First-principles data

1. BaCeO3 (barium cerium oxide) in Imma, orthorhombic: r2SCAN energy separation between the two lowest conduction bands 0.00 eV, valence-band hole effective mass 1.7 m0, m_h* (DOS) 1.9 m0, valence band effective density of states N_v at room temperature 6.7e+19 cm⁻³, ΔE(VB1–VB2) 0.00 eV
2. Na3CeF7 (sodium cerium fluoride) in Cm, monoclinic: r2SCAN energy separation between the two lowest conduction bands 0.09 eV, valence-band hole effective mass 10 m0, m_h* (DOS) 19 m0, valence band effective density of states N_v at room temperature 2.1e+21 cm⁻³, ΔE(VB1–VB2) 0.00 eV